DFT results

At the hybrid DFT (HSE06) level, lead lanthanum oxide (PbLa₂O₄) [Cmcm, No. 63] shows a volume of the unit cell (28 atoms) of 502.0 Å³.

At the DFT (PBE) level, wurtzite indium(III) antimonide shows a cell volume V (4 atoms) of 145.6 Å³.

According to PET-OMat-S+D3(BJ) (machine-learned potential), marcasite-type ruthenium diantimonide [Pnnm, No. 58] has a cell volume V (6 atoms) of 126.3 Å³.

According to DFT (PBEsol), Sr₂PCl [R3̄m, No. 166] has a unit cell volume (hexagonal axes, 12 atoms) of 348.5 Å³ and a volume per atom of 29.04 Å³.

According to PET-MAD-S 1.6 (machine-learned potential), the Ta-Mo-Li compound Ta₂MoLi [P4/mmm, No. 123] has a unit-cell volume (4 atoms) of 65.34 Å³.

At the DFT (PBEsol) level, indium gallium arsenide (InGaAs₂) [P3m1, No. 156] shows a unit-cell volume of 203.7 Å³ and a number of formula units Z of 2.

At the DFT (PBEsol) level, KRbLaAsSe₄ [P2/m, No. 10] shows a volume of the unit cell (Z = 1) of 237.4 Å³ and a volume per atom of 29.68 Å³.

At the DFT (PBEsol) level, Y3Au2CuAl3 [P-62m] shows a cell volume (Z = 1) of 177.8 Å³.

At the MACE-MPA-0 (machine-learned potential) level, sodium bismuth selenide (NaBiSe₂) [Fd3̄m, No. 227] shows a unit cell volume (Z = 16) of 1763 Å³ and a volume per atom of 27.55 Å³.

According to DFT (r2SCAN), the Ti-Mn-Co-Rh compound TiMnCoRh [F4̄3m, No. 216] has a unit cell volume (16 atoms) of 217.1 Å³.

At the SevenNet-l3i5 (machine-learned potential) level, hexagonal-diamond Ge [P63/mmc] shows a volume of the unit cell of 95.57 Å³ and a number of atoms in the cell of 4.

At the DFT (LDA) level, W₂O₂IBr₃ [P1, No. 1] shows a volume of the unit cell of 166.0 Å³ and a number of formula units Z of 1.

At the DFT (r2SCAN) level, Ti₄GeN₂ [Cmcm, No. 63] shows a volume of the conventional unit cell of 344.7 Å³, a number of formula units Z of 4 and a volume per atom of 12.31 Å³.

According to RPBE, tetragonal Na3PS4 [P-421c] has a unit cell volume (16 atoms) of 377.1 Å³.

At the MACE-MPA-0 (machine-learned potential) level, copper silver oxide (CuAg₂O) [C2/m, No. 12] shows a unit cell volume (Z = 4) of 226.2 Å³.

According to DFT (r2SCAN), manganese bismuth antimonide (Mn₂BiSb₃) [Fmm2, No. 42] has a unit cell volume (Z = 4) of 544.8 Å³.